First-principles data

trigonal TaTiN2 (P31m); PBEsol; electrical resistivity at 300 K: 60 micro-ohm cm
orthorhombic V3Cu (Cmmm); r2SCAN; electrical resistivity at 300 K: 26 micro-ohm cm
orthorhombic Ti3CSe (Cmcm); r2SCAN; electrical resistivity at 300 K: 62 micro-ohm cm
orthorhombic IrGe (Pnma); r2SCAN; electrical resistivity at 300 K: 34 micro-ohm cm